CaCuSF (space group P4/nmm), Cl on S's site, in the growth that favours it most
functional: r2SCAN with HSE06 band edges
remark: further charges may be stable
defect formation energy E^f for a mid-gap Fermi level: 1.90 eV

ordered Hg0.25Zn0.75Se (space group #31), H interstitial, at the chemical potential limit most favorable to the defect
functional: r2SCAN+rVV10 with HSE06 band edges
defect formation energy E^f for a mid-gap Fermi level: 1.56 eV